Formula; Space group; Case; Theory; Remark; Result
SrGaGe3; P21/m; -; r2SCAN meta-GGA; -; "intraband plasma frequency 3.25 eV; root-mean-square Fermi velocity 5.65 ×10⁵ m/s; ρλ 28.5 ×10⁻¹⁶ Ω m²; minimum unscreened plasma frequency 2.77 eV; largest principal plasma frequency 3.72 eV; electrical resistivity times electron mean free path (ρ·λ) for transport along the best axis 22.4 ×10⁻¹⁶ Ω m²"
Li7NbO6; R3; interstitial H; DD-RSH-CAM; The perfect crystal gains by a distortion that a defect or a carrier set off in another calculation, so it is probably unstable at 0 K, and these numbers are for the undistorted form; "(+1/0) CTL above the VBM 5.13 eV; (+1/0) CTL below the CBM 2.14 eV; (0/−1) CTL above the VBM 6.03 eV; (0/−1) CTL below the CBM 1.24 eV"
CaBiBO4; C2/m; -; HSE06 hybrid DFT; -; computed electronic band gap 4.78 eV
CsNa(NO3)2; C2/c; -; r2SCAN meta-GGA; -; "average QTAIM charge of Cs 0.92 e; average QTAIM charge of Na 0.91 e; average QTAIM charge of N 0.89 e; average QTAIM charge of O -0.60 e"
BaPd3Au2; P6/mmm; -; r2SCAN meta-GGA; -; "shear modulus μ 42.0 GPa; tensile modulus 111 GPa; Poisson's ratio σ 0.32; density 11.5 g/cm3; K 103 GPa; universal elastic anisotropy (AU) 0.19"
SrSnV2O8; C2/c; Si on the vanadium site; HSE06 hybrid DFT; further charges may be stable; "(0/−1) CTL above the VBM 1.65 eV; (0/−1) CTL below the CBM 3.20 eV"
V5NiIr4; P4/mmm; -; r2SCAN meta-GGA; -; density 13.4 g/cm3
Ga4AlB3P8; Pmm2; -; TASK; -; computed minimum direct band gap 0.904 eV